Computed values

## hexagonal NiSb(10-11)/chalcopyrite CuInTe2(103) interface
r2SCAN+rVV10 results
remark: this method failed a lab check: work of separation
separation work: 1.56 J/m2

## CaY2Au3 [#123]
r²SCAN results
mean Bader basin volume V_Bader of Ca: 14.3 Å^3
mean Bader basin volume V_Bader of Y: 15.3 Å^3
mean Bader basin volume V_Bader of Au: 31.6 Å^3

## Ti4NbC4 (001) surface [#87]
r²SCAN results
E_surf: 1.85 J/m2

## olivine Mg2SiO4, conduction electrons
HSE06 + spin-orbit coupling results
Seebeck coefficient at room temperature and a carrier concentration of 1e+18 cm⁻³: -382 μV/K
Seebeck coefficient at room temperature and a carrier concentration of 1e+19 cm⁻³: -193 μV/K
Seebeck coefficient at room temperature and a carrier concentration of 1e+20 cm⁻³: -58 μV/K